Computed values

Within hybrid DFT (HSE06), cubic Sr₂AlNbO₆ (space group Fm-3m) (+2.4% [111] uniaxial strain) is found to have a mean atomic volume of 11.9 Å3/atom.
Within r²SCAN + spin-orbit coupling, electrons in SrTi(AsO4)2 (space group C2/m) is found to have a Seebeck coefficient at 600 K and a carrier concentration of 1e+18 cm⁻³ of -672 μV K⁻¹, a Seebeck coefficient at 600 K and a carrier concentration of 1e+19 cm⁻³ of -474 μV K⁻¹, a Seebeck coefficient at 600 K and a carrier concentration of 1e+20 cm⁻³ of -276 μV K⁻¹ and a Seebeck coefficient at 600 K and a carrier concentration of 1e+21 cm⁻³ of -94 μV K⁻¹.
Within DFT (r2SCAN), orthorhombic YNi (space group Cmcm) is found to have a ΔE_f of -0.37 eV/atom.
Fm-3m NaF(100) on P4/mmm TlAlF4(001) was studied in r²SCAN+rVV10, where its ideal work of separation (W_sep) equals 0.154 J m⁻², its smallest cross-interface atomic separation equals 3.20 Å and its interface dipole Δ equals -0.225 eV.
Within r²SCAN+U+rVV10, orthorhombic Cr₂O₂ClF (space group Pmm2) is found to have a depth of the opposite-spin VBM below the overall VBM of 1.41 eV and an onset of opposite-spin states above the bottom of the conduction band of 0.68 eV.
Suzuki-phase Na₆MnBr₈ was studied in r²SCAN + spin-orbit coupling, where its MAE per unit volume equals -0.0041 MJ/m³ and its magneto-crystalline anisotropy energy E_MCA equals -0.010 meV per magnetic atom.
Within DFT (r2SCAN), cubic Zr₆Pt₇Ga₁₆ (space group Fm-3m) is found to have a volumetric mass density of 10.46 g cm⁻³, an E_hull (compound itself excluded from the hull) of 63 meV atom⁻¹, an energy of cohesion of 4.83 eV/atom and a density of states at the Fermi energy of 0.34 per eV per atom.
Within DFT (r2SCAN), tetragonal TiNiRh₄Zn₂ (space group P4/mmm) is found to have an absolute value of eQV_zz/h at the nickel nucleus of 4.87 MHz, a highest Ni NQR frequency of 2.44 MHz, an EFG tensor eigenvalue V_zz for Rh of -1.68 ×10²¹ V/m² and an EFG asymmetry (Rh) of 0.86.
Within DFT-LDA, CaZnSn (space group P63mc) (at 0.5 GPa) is found to have a lowest q = 0 optical phonon frequency ν_opt (minus sign if imaginary) of 93.32 cm-1.
Within r²SCAN+rVV10, the Al₂O₃(11−20) (corundum structure)–Cd(0001) interface is found to have a film–substrate separation of 2.44 Å.
Within DFT (r2SCAN), cubic FeIrP (space group F-43m) is found to have an unscreened plasma frequency of 4.15 eV, an RMS Fermi velocity of 4.09 ×10⁵ m/s and a resistivity–mean free path product (ρλ) of 12.2 ×10⁻¹⁶ Ω m².
rhombohedral Na₃Ag₃MnCl₈ (space group R-3m) was studied in hybrid DFT (HSE06), where its calculated lowest direct bandgap equals 4.28 eV.
triclinic Au₂SnF₈ (space group P-1) was studied in r²SCAN + spin-orbit coupling (remark: The undoped crystal's own electrons and holes change the coefficient by 10 μV/K or more up to 10¹⁸ per cm³ at 900 K, and the second set's often at heavier doping and lower temperature too. Those values hang on the gap, and on giving electrons and holes the same relaxation time. r2SCAN usually makes a gap too narrow. HSE06 gives these bands a gap of 3.03 eV; The holes are so heavy that they may hop rather than move in bands, which the calculation assumes), where its undoped Seebeck coefficient α at 900 K (scattering rate ∝ DOS) equals -943 μV K⁻¹.
An In dopant on an Al site (site 1 of 7) in monoclinic GaAl₇N₇As (space group Pm) (substitution level 1/14) was studied in DFT (r2SCAN), where its unit-cell edge length a equals 5.230 Å, its length of lattice vector b equals 3.240 Å, its lattice parameter c equals 11.30 Å, its mean distance between the dopant and its 4 nearest neighbours equals 2.149 Å and its relative change in mean atomic volume equals 2.587 %.
Hole transport in triclinic CaBi₆O₄(PO₄)₄ (space group P-1) was studied in HSE06 + spin-orbit coupling (remark: The holes are so heavy that they may hop rather than move in bands, which the calculation assumes), where its Seebeck coefficient at 300 K and a carrier concentration of 1e+18 cm⁻³ equals 721 μV K⁻¹, its Seebeck coefficient at 300 K and a carrier concentration of 1e+19 cm⁻³ equals 523 μV K⁻¹, its Seebeck coefficient at 300 K and a carrier concentration of 1e+20 cm⁻³ equals 325 μV K⁻¹ and its Seebeck coefficient at 300 K and a carrier concentration of 1e+21 cm⁻³ equals 128 μV K⁻¹.
monoclinic IrAg₂Ga₈ (space group C2/m) was studied in DFT (r2SCAN), where its unscreened plasma frequency equals 4.85 eV, its RMS Fermi velocity equals 8.16 ×10⁵ m/s, its resistivity–mean free path product (ρλ) equals 18.0 ×10⁻¹⁶ Ω m², its lowest plasma frequency ω_p equals 3.66 eV, its largest principal value of ω_p equals 6.02 eV and its ρ_0λ along the best axis equals 12.4 ×10⁻¹⁶ Ω m².
trigonal ordered Ta₀.₅Nb₀.₅P (space group P3m1) was studied in PET-MAD-S 1.6 (machine-learned potential) (remark: without LO-TO splitting), where its top zone-centre optical mode equals 450 cm-1.
tetragonal Zr₂Cu₂Au (space group P4/mbm) was studied in DFT (r2SCAN), where its ε″ (interband, 0.5 eV) equals 50, its ε″ (interband, 0.75 eV) equals 29, its ε″ (interband, 1 eV) equals 19, its ε″ (interband, 1.25 eV) equals 19, its ε″ (interband, 1.5 eV) equals 20 and its ε″ (interband, 2 eV) equals 19.
Within hybrid DFT (HSE06), CdHgTe2 (space group P3m1) is found to have a calculated widest gap in the density of states around E_F of 0.643 eV and a calculated gap between the highest occupied and lowest unoccupied levels of 0.643 eV.
hexagonal La₅Sn₃I (space group P6₃/mcm) was studied in DFT (r2SCAN), where its magnetization equals 0.078 T and its P(E_F) equals 91 %.
Within DFT (r2SCAN), Ta2CAs (space group R3m) is found to have a reflectance at a wavelength of 450 nm of 47 %, a reflectance at a wavelength of 550 nm of 46 %, a reflectance at a wavelength of 633 nm of 44 % and a reflectance at a wavelength of 650 nm of 44 %.
Within DFT (r2SCAN), orthorhombic TiMn₅Rh₆ (space group Cmmm) is found to have a minimum Ti–Rh interatomic distance of 2.61 Å and a minimum Mn–Rh interatomic distance of 2.62 Å.
monoclinic SrCN₂ (space group C2/m) was studied in G0W0 with the Bethe-Salpeter equation (from r²SCAN) (remark: estimated for the indirect exciton, with the direct one at 5.54 eV), where its calculated G0W0+BSE optical gap equals 4.89 eV.
Within r²SCAN+D4, rhombohedral Si₂Te₃ (space group R-3m) is found to have an incompressibility of 33 GPa.